Simulation summary

r2SCAN meta-GGA gives tetragonal titanium nickel antimonide (TiNi15Sb4) in P4/mmm, no. 123 a unit-cell volume (20 atoms) of 246.8 Å³.